CaPdGa2Ge (space group I4mm, tetragonal)
functional: DFT (r2SCAN)
energy above the convex hull: 0.0 meV atom⁻¹
E_coh per atom: 3.79 eV per atom
density of states at the Fermi level: 0.29 per eV per atom
γ_band: 3.45 mJ/(mol K²)
density ρ: 6.24 g/cm^3

MgPtAuIn (space group F-43m, cubic)
functional: DFT (r2SCAN)
energy above the convex hull: 75 meV atom⁻¹
E_coh per atom: 3.86 eV per atom
density of states at the Fermi level: 0.28 per eV per atom
γ_band: 2.60 mJ/(mol K²)
density ρ: 12.57 g/cm^3
heat of formation with spin-orbit effects included: -0.537 eV per atom

Sc5Zr3 (space group Cmmm, orthorhombic)
functional: DFT (r2SCAN)
energy above the convex hull: 74 meV atom⁻¹
E_coh per atom: 4.59 eV per atom
density of states at the Fermi level: 1.30 per eV per atom
γ_band: 24.48 mJ/(mol K²)
density ρ: 4.32 g/cm^3

PrCuAl3 (space group I4mm, tetragonal)
functional: DFT (r2SCAN)
energy above the convex hull: 0.0 meV atom⁻¹
density of states at the Fermi level: 0.25 per eV per atom
γ_band: 2.90 mJ/(mol K²)
density ρ: 4.96 g/cm^3

TiTaNbRh (space group P4mm, tetragonal)
functional: DFT (r2SCAN)
energy above the convex hull: 67 meV atom⁻¹
E_coh per atom: 6.50 eV per atom
density of states at the Fermi level: 0.60 per eV per atom
γ_band: 5.68 mJ/(mol K²)
density ρ: 10.72 g/cm^3
heat of formation with spin-orbit effects included: -0.374 eV per atom

Ba8CuN2 (space group C2/m, monoclinic)
functional: r2SCAN+rVV10
energy above the convex hull: 65 meV atom⁻¹
E_coh per atom: 3.15 eV per atom
density of states at the Fermi level: 0.61 per eV per atom
γ_band: 15.9 mJ/(mol K²)
density ρ: 3.54 g/cm^3

InPa2Se6 (space group C2/m, monoclinic)
functional: r2SCAN+rVV10
energy above the convex hull: 7 meV atom⁻¹
E_coh per atom: 4.93 eV per atom
density of states at the Fermi level: 0.29 per eV per atom
γ_band: 6.03 mJ/(mol K²)
density ρ: 7.71 g/cm^3
heat of formation with spin-orbit effects included: -1.319 eV per atom

Zr3Ru2In (space group P4/mmm, tetragonal)
functional: DFT (r2SCAN)
energy above the convex hull: 56 meV atom⁻¹
E_coh per atom: 5.91 eV per atom
density of states at the Fermi level: 0.42 per eV per atom
γ_band: 5.94 mJ/(mol K²)
density ρ: 8.61 g/cm^3